Computed values

TiW₂Ru₅Al₂ (space group P4/mmm, #123); GGA-PBEsol; elastic constant C33: 380.3 GPa; elastic constant C44: 137.4 GPa; Poisson's ratio (Hill average): 0.296; longitudinal speed of sound in a polycrystal: 6.039 km/s; transverse speed of sound in a polycrystal: 3.249 km/s; elastic Debye temperature: 448.9 K
rock salt NaF (space group Fm3̄m, #225); revTPSS; elastic constant C33: 92.6 GPa; elastic constant C44: 28.1 GPa; elastic constant C66: 28.1 GPa; vs measured: C44 28 GPa (single crystal, 298 K, adiabatic)
EuPO4 (space group P21/c); RPBE; elastic constant C33: 83.8 GPa; elastic constant C44: 37.9 GPa; elastic constant C66: 39.5 GPa
L12 ScAl₃; revTPSS; elastic constant C33: 192 GPa; elastic constant C44: 79.1 GPa; elastic constant C66: 79.1 GPa
hcp Ru; r²SCANh; elastic constant C33: 733 GPa; elastic constant C44: 215 GPa; elastic constant C66: 224 GPa; vs measured: C33 624.2 GPa (hcp, single crystal, 298 K, adiabatic), C44 180.6 GPa (hexagonal, single crystal, 298 K), C66 187.4 GPa (hexagonal, single crystal, 298 K)
Hf₂Al (space group P6̄2m, #189); SOGGA; elastic constant C33: 212.0 GPa; elastic constant C44: 88.66 GPa; Poisson's ratio (Hill average): 0.242; longitudinal speed of sound in a polycrystal: 4.428 km/s; transverse speed of sound in a polycrystal: 2.585 km/s; elastic Debye temperature: 316.1 K
Ga₃Al₄P₆Sb (space group R3m, #160); GGA-PBEsol; elastic constant C33: 156.7 GPa; elastic constant C44: 36.97 GPa; Poisson's ratio (Hill average): 0.277; Vickers hardness (empirical estimate): 6.251 GPa; longitudinal speed of sound in a polycrystal: 6.219 km/s; transverse speed of sound in a polycrystal: 3.456 km/s
Mg3BN3 (space group P4/mmm); HSE06 hybrid DFT; elastic constant C33: 292.8 GPa; elastic constant C44: 26.83 GPa; Poisson's ratio (Hill average): 0.301; longitudinal speed of sound in a polycrystal: 8.486 km/s; transverse speed of sound in a polycrystal: 4.529 km/s; elastic Debye temperature: 684.6 K
Al₄SnAs₂Se (space group I4̄2m, #121); GGA-PBEsol; elastic constant C33: 88.12 GPa; elastic constant C44: 39.38 GPa; highest zone-centre vibration of the computed cell: 357.9 cm⁻¹; Poisson's ratio (Hill average): 0.280; longitudinal speed of sound in a polycrystal: 5.143 km/s; transverse speed of sound in a polycrystal: 2.843 km/s
Ba₄Ru₃O₁₀ (space group Cmce, #64); rVV10; elastic constant C33: 154 GPa; elastic constant C44: 47.8 GPa; elastic constant C66: 39.4 GPa
SnBr₂ (space group P3̄m1, #164); DFT-LDA; elastic constant C33: 22.76 GPa; elastic constant C44: 8.52 GPa; Poisson's ratio (Hill average): 0.305
AgNi2AlTe4 (space group I-42m), on the lattice of AgZn2AlTe4; GGA-PBEsol; elastic constant C33: 46.89 GPa; elastic constant C44: 19.03 GPa; Poisson's ratio (Hill average): 0.309; longitudinal speed of sound in a polycrystal: 3.172 km/s; transverse speed of sound in a polycrystal: 1.666 km/s; elastic Debye temperature: 180.8 K
hP12-WB₂ (space group P6₃/mmc, #194); optB88-vdW; elastic constant C33: 642 GPa; elastic constant C44: 207 GPa; elastic constant C66: 217 GPa
MnP-type CrAs; BLYP; elastic constant C33: 125 GPa; elastic constant C44: 82.4 GPa; elastic constant C66: 49.6 GPa
delta-AlO(OH) (space group Pmn2₁, #31); DFT-LDA; elastic constant C33: 414 GPa; elastic constant C44: 202 GPa; elastic constant C66: 144 GPa
MgLaPtGe₂ (space group I4̄m2, #119); GGA-PBEsol; elastic constant C33: 172.2 GPa; elastic constant C44: 67.98 GPa; Poisson's ratio (Hill average): 0.262; longitudinal speed of sound in a polycrystal: 4.576 km/s; transverse speed of sound in a polycrystal: 2.601 km/s; elastic Debye temperature: 319.4 K